PET-MAD-S 1.6 (machine-learned potential) gives La2Ru2GeSi (space group P4mm) a volume of the unit cell (6 atoms) of 130.9 Å³. DFT-LDA gives NbS$_{2}$H (space group R3m, #160) a volume of the unit cell (hexagonal axes) of 169.1 Å³ and a number of formula units Z of 3. PET-MAD-S 1.6 (machine-learned potential) predicts that LaAu$_{4}$Pd (space group F$\bar{4}$3m, #216) has a volume of the unit cell (Z = 4) of 480.9 Å³. r²SCAN+SOC gives Au$_{3}$As (space group Pm$\bar{3}$m, #221) a volume of the unit cell (Z = 1) of 116.1 Å³ and a volume per atom of 29.01 Å³. DFT (PBE) gives Ga$_{2}$AlAs$_{3}$ (space group P6$_{3}$mc, #186) a volume of the unit cell of 284.3 Å³ and a number of atoms in the cell of 12. r²SCAN+rVV10 gives Bi2SnSe4 (space group P3m1) a volume of the unit cell of 205.9 Å³ and a number of atoms in the cell of 7. revPBE predicts that Zr$_{5}$Sn$_{3}$ (space group P6$_{3}$/mcm, #193) has a volume of the unit cell of 372.0 Å³ and a number of formula units Z of 2. r2SCAN meta-GGA predicts that ZrV$_{5}$Cr$_{2}$ (space group I4/mmm, #139) has a volume of the unit cell of 219.5 Å³ and a number of atoms in the cell of 16. r2SCAN meta-GGA gives Rb2TiCl4Br2 (space group I4/mmm) a volume of the unit cell (Z = 2) of 532.7 Å³ and a volume per atom of 29.60 Å³. r²SCAN+rVV10 gives GaSn$_{2}$Sb (space group Pmm2, #25) a volume of the unit cell (80 atoms) of 2530 Å³. HSE06 hybrid DFT gives CaZn$_{2}$As$_{2}$ (space group P$\bar{3}$m1, #164) a volume of the unit cell (Z = 1) of 105.7 Å³. SevenNet-l3i5 (machine-learned potential) gives NaIn$_{3}$ (space group Pm$\bar{3}$m, #221) a volume of the unit cell of 105.8 Å³, a number of atoms in the cell of 4 and a volume per atom of 26.45 Å³. HSE06 hybrid DFT predicts that Cd$_{3}$SeC$_{3}$ (space group P$\bar{6}$m2, #187) has a volume of the unit cell (Z = 1) of 116.2 Å³. HSE06 hybrid DFT predicts that Hg$_{3}$Zn$_{3}$SSe$_{5}$ (space group P3m1, #156) has a volume of the unit cell (12 atoms) of 308.2 Å³ and a volume per atom of 25.68 Å³. DFT (PBEsol) gives MgHfCuZn (space group F-43m) a volume of the unit cell (Z = 4) of 256.2 Å³ and a volume per atom of 16.01 Å³. DFT-LDA predicts that PbHgSeTe (space group R3m, #160) has a volume of the unit cell (hexagonal axes) of 428.3 Å³ and a number of atoms in the cell of 12. r2SCAN meta-GGA predicts that La2IrCu3 (space group Fmmm) has a volume of the unit cell of 1001 Å³, a number of formula units Z of 8 and a volume per atom of 20.85 Å³. SevenNet-l3i5 (machine-learned potential) predicts that V$_{4}$Cr$_{3}$Mo$_{2}$ (space group Cm, #8) has a volume of the unit cell of 237.8 Å³ and a number of atoms in the cell of 18. r2SCAN meta-GGA predicts that LiCaFeN$_{2}$ (space group C2/m, #12) has a volume of the unit cell (20 atoms) of 274.0 Å³ and a volume per atom of 13.70 Å³. r²SCAN+SOC gives RuCu$_{8}$ (space group I4/mmm, #139) a volume of the unit cell (18 atoms) of 211.7 Å³. DFT-LDA gives At2I (space group C2) a volume of the unit cell of 515.5 Å³ and a number of formula units Z of 4. r2SCAN meta-GGA gives Ti$_{3}$MoZn (space group I4mm, #107) a volume of the unit cell of 159.6 Å³ and a number of formula units Z of 2. rev-vdW-DF2 predicts that ScGe$_{2}$SbTe$_{5}$ (space group P3m1, #156) has a volume of the unit cell of 262.2 Å³ and a number of formula units Z of 1. r2SCAN meta-GGA predicts that K$_{3}$Li$_{2}$CuSe$_{3}$ (space group P$\bar{4}$m2, #115) has a volume of the unit cell (Z = 2) of 425.9 Å³. HSE06 hybrid DFT predicts that Hf$_{2}$GaN (space group P6$_{3}$/mmc, #194) has a volume of the unit cell of 123.7 Å³, a number of atoms in the cell of 8 and a volume per atom of 15.46 Å³. DFT-LDA predicts that indium tantalate (space group Cmmm, #65) has a volume of the unit cell (Z = 2) of 144.0 Å³. r²SCAN+rVV10 gives 2H-tungsten diselenide a volume of the unit cell (6 atoms) of 124.1 Å³. PET-OMat-S (machine-learned potential) predicts that Ir$_{3}$Co$_{4}$Ru (space group Cm, #8) has a volume of the unit cell (Z = 2) of 200.8 Å³. HSE06 hybrid DFT predicts that Cd$_{2}$ZnS$_{2}$Te (space group I$\bar{4}$m2, #119) has a volume of the unit cell (Z = 2) of 316.5 Å³. DFT (PBEsol) gives Ti$_{4}$InAlC$_{2}$ (space group P$\bar{6}$m2, #187) a volume of the unit cell of 113.3 Å³, a number of formula units Z of 1 and a volume per atom of 14.16 Å³. PET-OMat-S (machine-learned potential) gives Sc$_{2}$BiFeO$_{6}$ (space group R3, #146) a volume of the unit cell (hexagonal axes, Z = 3) of 375.6 Å³. vdW-DF2 gives AuGaS2 (space group I-42d) a volume of the unit cell (16 atoms) of 390.7 Å³ and a volume per atom of 24.42 Å³.